First-principles data

CsCl-type LiAu by CHGNet 0.3.0 (machine-learned potential) -> volume of the conventional unit cell (2 atoms) 30.80 Å³
barium mercury selenide BaHgSe₂ (No. 26) by HSE06+D3 -> cell volume (Z = 4) 477.0 Å³